Computed values

Crystal  Space group  Method  Remark  max. atomic moment [μB]  Volume magnetization μ0M [T]  Absolute value of the spin polarization at EF [%]  E(lowest non-FM order) − E(FM) [meV per magnetic atom]
NiBSb2  P-4m2, #115  r²SCAN+rVV10  the magnetic order is undecided  0.43  0.01  0.00  0.0